First-principles data

Ti8NiHg3 (P4/mmm) / PBEsol / unit cell volume (12 atoms) 200.9 Å³
LiH (Fm-3m) / rVV10 / unit cell volume 64.00 Å³ / number of formula units Z 4 / volume per atom 8.000 Å³
trigonal Ga2BAs3 (P3m1) / PET-OMat-S+D3(BJ) (machine-learned potential) / unit cell volume 118.5 Å³ / number of formula units Z 1
orthorhombic Rh2Pd3Pt3 intermetallic (C222) / HISS / unit cell volume (Z = 2) 231.8 Å³
orthorhombic RbCd3ZnPAs2 (Pmm2) / rev-vdW-DF2 / unit cell volume (Z = 1) 203.6 Å³ / volume per atom 25.45 Å³
RbNaSeO3 (P-3m1) / r2SCAN / unit cell volume 200.5 Å³ / number of atoms in the cell 12 / volume per atom 16.71 Å³
rhombohedral antimony (R-3m) / r2SCAN+rVV10, at 300 K with vibrations / unit cell volume (hexagonal axes) 186.0 Å³ / number of atoms in the cell 6
orthorhombic Y2AgSn intermetallic (Amm2) / MS-PBEl / unit cell volume 212.6 Å³ / number of atoms in the cell 8
trigonal CSi3 (P3m1) / PBE / unit cell volume 59.43 Å³ / number of formula units Z 1
orthorhombic W2IrPt intermetallic (Cmmm) / PET-OMat-S (machine-learned potential) / unit cell volume 122.9 Å³ / number of atoms in the cell 8
trigonal lanthanum lutetium oxide (LaLuO3) (P3m1) / PET-OMat-S (machine-learned potential) / unit cell volume 73.50 Å³ / number of atoms in the cell 5
monoclinic Cs2Ga2BiAsO (Cm) / SCAN+rVV10 / unit cell volume 404.9 Å³ / number of atoms in the cell 14